DFT results

DFT-PBEsol run on D022 vanadium trialuminide, -0.8% uniaxial strain along [110] finished: lowest optical phonon frequency at Γ (imaginary shown as negative) = 222.0 1/cm